DFT results

| crystal | functional | VBM of the film relative to the substrate [eV] | CBM of the film relative to the substrate [eV] |
|---|---|---|---|
| film of trigonal MgBr2 (0001) on cubic GaP (110), fit 3 | r2SCAN+rVV10 with HSE06 band edges | -2.22 | 1.03 |
| Pnma Mg2SiO4(100) on Ibam SiSe2(100) | r2SCAN+rVV10 with HSE06 band edges | -0.22 | 3.91 |